DFT results

Formula; Space group; System; Method; Wavenumber below which vibrational modes carry 50% of the heat current [cm⁻¹]; Wavenumber below which vibrational modes carry 90% of the heat current [cm⁻¹]
monoclinic Se6TeTi2; C2/m; at T = 300 K; r2SCAN+rVV10; 29; 83
monoclinic Ca2MnO6Rh; P21/m; at T = 300 K; r2SCAN+U; 86; 215
trigonal Ag2CaP2Sr; P-3m1; at T = 300 K; r2SCAN; 60; 134
Cu7Ag; Fm-3m; at 300 K; r2SCAN; 88; 160
cubic MnO6Sr2Ti; Fm-3m; at T = 300 K; r2SCAN+U; 138; 360